Simulation summary

| formula | symmetry | method | result |
|---|---|---|---|
| Pt2TaZn2 | Cmmm, orthorhombic | DFT-r2SCAN | interband ε_2 at 0.5 eV 22; interband ε_2 at 0.75 eV 31; interband ε_2 at 1 eV 32; interband ε_2 at 1.25 eV 24; interband ε_2 at 1.5 eV 24; interband ε_2 at 2 eV 23 |
| B2LaRh3 | P6/mmm, hexagonal | DFT-r2SCAN | interband ε_2 at 0.5 eV 23; interband ε_2 at 0.75 eV 23; interband ε_2 at 1 eV 21; interband ε_2 at 1.25 eV 26; interband ε_2 at 1.5 eV 26; interband ε_2 at 2 eV 16 |
| Mg2Ga5Al2 | P-1 | DFT-r2SCAN | interband ε_2 at 0.5 eV 123; interband ε_2 at 0.75 eV 72; interband ε_2 at 1 eV 61; interband ε_2 at 1.25 eV 49; interband ε_2 at 1.5 eV 35; interband ε_2 at 2 eV 25 |
| CrMnNb2 | P4/mmm, tetragonal | DFT-r2SCAN | interband ε_2 at 3 eV 27; interband ε_2 at 5 eV 18 |
| C3Hf8N3Zn2 | P-3m1, trigonal | DFT-r2SCAN | interband ε_2 at 0.5 eV 52; interband ε_2 at 0.75 eV 42; interband ε_2 at 1 eV 41; interband ε_2 at 1.25 eV 24; interband ε_2 at 1.5 eV 21; interband ε_2 at 2 eV 16 |
| PPdZr | P-62m, hexagonal | DFT-r2SCAN | interband ε_2 at 0.5 eV 53; interband ε_2 at 0.75 eV 19; interband ε_2 at 1 eV 17; interband ε_2 at 1.25 eV 21; interband ε_2 at 1.5 eV 22; interband ε_2 at 2 eV 15 |
| Au4Ga2SnSr | R-3m, rhombohedral | DFT-r2SCAN | interband ε_2 at 3 eV 8.3; interband ε_2 at 5 eV 3.9 |
| AgAu2BaSn | I-4m2, tetragonal | DFT-r2SCAN | interband ε_2 at 3 eV 6.5; interband ε_2 at 5 eV 5.4 |
| GaTa2Zr | Cmcm, orthorhombic | DFT-r2SCAN | interband ε_2 at 3 eV 13; interband ε_2 at 5 eV 11 |
| GaIrScZn | F-43m, cubic | DFT-r2SCAN | interband ε_2 at 3 eV 10; interband ε_2 at 5 eV 16 |
| NbV3W4 | P4/mmm, tetragonal | DFT-r2SCAN | interband ε_2 at 3 eV 20; interband ε_2 at 5 eV 23 |
| As4Ba2MgPd3 | P-4m2, tetragonal | DFT-r2SCAN | interband ε_2 at 0.5 eV 55; interband ε_2 at 0.75 eV 38; interband ε_2 at 1 eV 23; interband ε_2 at 1.25 eV 15; interband ε_2 at 1.5 eV 8.4; interband ε_2 at 2 eV 4.7 |
| WMo2PtN | P4/mmm | DFT-r2SCAN | interband ε_2 at 3 eV 16; interband ε_2 at 5 eV 11 |
| HfZnAl | P63/mmc | DFT-r2SCAN | interband ε_2 at 0.5 eV 17; interband ε_2 at 0.75 eV 17; interband ε_2 at 1 eV 20; interband ε_2 at 1.25 eV 21; interband ε_2 at 1.5 eV 21; interband ε_2 at 2 eV 19 |
| GaMn2Ni9 | P4/mmm, tetragonal | DFT-r2SCAN | interband ε_2 at 0.5 eV 42; interband ε_2 at 0.75 eV 42; interband ε_2 at 1 eV 35; interband ε_2 at 1.25 eV 32; interband ε_2 at 1.5 eV 25; interband ε_2 at 2 eV 29 |
| Cs2OsP2 | Ibam, orthorhombic | r²SCAN+rVV10 | interband ε_2 at 3 eV 6.7; interband ε_2 at 5 eV 3.8 |